1. La₃Gd₃AuBi₂ (P6̄2m, hexagonal): DFT (r2SCAN) shear modulus 28 GPa, Young's modulus 72 GPa
2. SrOs2B2 (Fddd): DFT (r2SCAN) density ρ 10.55 g/cc, decomposition energy (negative if stable) 76 meV per atom, E_coh 6.31 eV atom⁻¹, density of states at the Fermi level 0.59 per eV per atom
3. BN (Fmm2, orthorhombic), 2D form, 2-layer: rev-vdW-DF2 cleavage energy 0.37 J/m²
4. CsRbRe2O8 (I-4): DFT (r2SCAN) clamped-ion permittivity ε_∞ computed with the r2SCAN functional 2.56
5. Cr3Si-type Nb₃Sb: PET-OMAD-S (machine-learned potential) Voigt–Reuss–Hill shear modulus 82.95 GPa, Young's modulus (Voigt–Reuss–Hill average) 213.3 GPa, elastic stiffness c11 301.2 GPa, elastic stiffness c12 98.17 GPa, elastic stiffness c44 72.45 GPa, largest normal-mode wavenumber at the simulation cell's Brillouin-zone center 232.9 cm-1
6. Ta2B (P-3m1): DFT (r2SCAN) in-plane ρλ product 7.958 10⁻¹⁶ Ω m², ρλ figure of merit for c-axis transport 11.41 10⁻¹⁶ Ω m²
7. GdTi3Bi4 (Fmmm): DFT (r2SCAN) highest magnetic moment on any atom 7.19 μ_B, spontaneous magnetization 0.44 T, magnitude of the spin polarisation of the Fermi-level density of states 5 %, energy change from FM to the most stable non-FM ordering 0.0 meV per magnetic atom
8. TlTaS₃ (Pnma, orthorhombic): HSE06 with spin-orbit coupling HSE06 band gap including spin–orbit coupling 0.87 eV, E_inv (HSE06, negative for inverted bands) 0.92 eV, HSE06 topological band gap 0.00 eV
9. NaAgF₄ (I4/mcm, tetragonal): hybrid DFT (HSE06) theoretical band gap 3.72 eV
10. GaSnSbO₆ (P312, trigonal): DFT (r2SCAN) density ρ 6.80 g/cc, E_coh 4.62 eV atom⁻¹
11. TiNbS4 (Pmma): DFT (r2SCAN) daylight transmittance at a film thickness of 200 nm 2 %, reflectance (555 nm) 29 %, plasmonic figure of merit −ε′/ε″ at 555 nm 0.00, 555 nm reflectivity contrast between light polarizations 16 points
12. LiVPO₄ (Pnma, orthorhombic): harmonic phonons (r²SCAN+U, with PBEsol+U's Born charges) softest zone-centre optic mode frequency (r²SCAN+U, negative when imaginary) 115 cm-1, highest Γ-point phonon frequency without LO-TO splitting (r2SCAN+U) 1143 cm-1, minimum phonon frequency over cell-doubling q-points calculated with r2SCAN+U (negative values indicate imaginary modes) 65 cm-1, lowest phonon frequency ω_min in r2SCAN+U (negative if imaginary, otherwise set to 0) 0 cm-1, highest lattice vibrational frequency from r2SCAN with a Hubbard U correction 1170 cm-1, average phonon frequency (r2SCAN+U) 470 cm-1
13. Bi2Mn2Ru3O13 (Cm): DFT (r2SCAN) cell volume per atom 12.8 Å3/atom
14. LaBr4O2(ClO2) (P-1): r²SCAN+rVV10 (remark: without LO-TO splitting) maximum zone-center phonon frequency (no LO-TO splitting) 835 cm-1
15. PdGaAl (F4̄3m, cubic): DFT (r2SCAN) cell volume per atom 17.1 Å3/atom
16. LiFe6PdN2 (P4/mmm): DFT (r2SCAN) heat of formation -0.17 eV atom⁻¹